Computed values

CuGa3Bi2Se2 (P-4m2)
functional: r²SCAN+D4
D(E) averaged from about 0.2 eV below to about 0.2 eV above E<sub>F</sub>: 0.114 states/eV per atom

Ca2SiF8 (C2/m)
functional: PBEsol+D3
conduction-band effective mass: 0.59 m_e